Q: What does r²SCAN+D3(BJ) give for A-type yttrium oxide?
A: The cell volume V (5 atoms) is 67.01 Å³.

Q: What does r²SCAN give for SrAu4Si (Cmcm)?
A: The unit cell volume (Z = 4) is 517.2 Å³.

Q: What does r²SCAN give for TiWGe4 (F222)?
A: The cell volume (24 atoms) is 372.3 Å³.

Q: What does GGA-PBEsol give for LaTa2Ge2 (I4/mmm)?
A: The unit cell volume (10 atoms) is 201.3 Å³.

Q: What does GGA-PBEsol give for YZn2Ga (Cmcm)?
A: The unit cell volume (16 atoms) is 283.7 Å³.

Q: What does LDA give for GeSiO4 (P-421m)?
A: The volume of the unit cell is 101.2 Å³ and the number of formula units Z is 2.

Task: estimate the GGA-PBE result for ordered MgS0.5Te0.5 (R-3m).
Answer: volume of the conventional unit cell (hexagonal axes) 264.9 Å³ and number of atoms in the cell 12

Q: What does r²SCAN give for La6O8(O2) (C2/m)?
A: The unit-cell volume (Z = 2) is 525.4 Å³.